Simulation summary

| Compound | Symmetry | Theory | Remark | Result |
|---|---|---|---|---|
| Hf2PtNiGe2 | R3m | PBEsol | - | mean atomic volume 17.6 Å³ per atom |
| HfTaB3 | Cmcm | r2SCAN | - | interband ε2 at 3 eV 15; interband ε2 at 5 eV 10 |
| La4Sb2PSe | P2/m | r2SCAN+rVV10 | metallic, and in good metals electrons carry most of the heat | Pugh's ductility index (B/G) 1.73; longitudinal sound velocity vL 4.41 km s⁻¹; transverse sound velocity 2.52 km s⁻¹; average speed of sound 2.80 km s⁻¹; θ_Debye 264 K; minimum lattice contribution to the thermal conductivity 0.53 W/(m K) |
| Nb2Rh3Pt | Cmmm | r2SCAN | - | average Bader charge of Nb 1.36 e; average Bader charge of Rh -0.63 e; average Bader charge of Pt -0.84 e |